Computed values

r²SCAN gives orthorhombic V<sub>3</sub>Rh<sub>3</sub>Pd<sub>2</sub> [Pmmm] a V 3d PDOS at E<sub>F</sub> (states/eV/V atom) of 1.11, a Rh 4d PDOS at E<sub>F</sub> (states/eV/Rh atom) of 0.57 and a Pd 4d PDOS at E<sub>F</sub> (states/eV/Pd atom) of 0.27.
WC gives tetragonal VCo<sub>2</sub>Zn [P4/mmm] a computed band gap E<sub>g</sub> of 0.00 eV.
r2SCAN+rVV10 predicts that tetragonal KRuP [P4/nmm] has an absorption cross section per unit volume of a small sphere in water from 400 to 700 nm of 19 μm²/μm³ and an absorption cross section per unit volume of a small sphere in water from 700 to 1350 nm of 11 μm²/μm³.
r2SCAN with spin–orbit coupling predicts that electrons in YMoN3 [Ama2] (remark: The undoped crystal's own electrons and holes change the coefficient by 10 μV/K or more up to 10¹⁸ per cm³ at 900 K, and the second set's often at heavier doping and lower temperature too. Those values hang on the gap, and on giving electrons and holes the same relaxation time. r2SCAN usually makes a gap too narrow. HSE06 gives these bands a gap of 1.98 eV) has a thermoelectric power at 600 K and a carrier density of 1e+18 cm⁻³ of -613 uV/K, a thermoelectric power at 600 K and a carrier density of 1e+19 cm⁻³ of -415 uV/K, a thermoelectric power at 600 K and a carrier density of 1e+20 cm⁻³ of -218 uV/K and a thermoelectric power at 600 K and a carrier density of 1e+21 cm⁻³ of -51 uV/K.
r2SCAN+rVV10 predicts that non-crystalline Hf-Ba-Al-O (cation ratio Hf:Ba:Al = 66:18:16) (remark: a learned potential made the glass; this method failed its lab check; its conductivities tend to be low) has an AF thermal conductivity at 300 K of 0.676 W/mK and a heat diffusivity at 300 K of 0.295 mm²/s.
v2-sregTM gives monoclinic ordered Ti<sub>0.5</sub>Zr<sub>0.5</sub>O<sub>2</sub> [C2/m] (+1.5% uniaxial strain parallel to [001]) (remark: doubtful) an average electron effective mass of 3.54 m_0.
r²SCAN gives monoclinic NaO<sub>2</sub>Cl [C2/c] (uniaxially strained by +1% along [001], zero transverse strain) a min. optical phonon freq. at Γ (imag. as negative) of 77.34 cm⁻¹, a one-third of the trace of the high-frequency dielectric tensor of 2.534 and a static refractive index n(0) averaged over directions of 1.592.
r²SCAN gives InGa5PSb5 [P3m1] (remark: without LO-TO splitting) a highest-frequency Γ mode without LO–TO splitting of 338 cm⁻¹.
r²SCAN predicts that monoclinic BaRhNpS<sub>3</sub> [P2<sub>1</sub>/m] has an atomic volume of 25.3 Å³/atom.
r2SCAN with spin–orbit coupling predicts that CoRuZnSn [F-43m] has a Co orbital magnetic moment (spin quantization axis along [1 −1 1]) of 0.044 μ_B and a Co orbital magnetic moment (spin quantization axis along [110]) of 0.043 μ_B.
r²SCAN predicts that NaTl3Br4 [Cmmm] (+2% uniaxial strain along [010]) has a min. optical phonon freq. at Γ (imag. as negative) of 23.57 cm⁻¹, a one-third of the trace of the high-frequency dielectric tensor of 4.072 and a static refractive index n(0) averaged over directions of 2.018.
r²SCAN predicts that tetragonal NiPd<sub>2</sub>Cu [P4/mmm] has a K<sub>0</sub> of 181 GPa.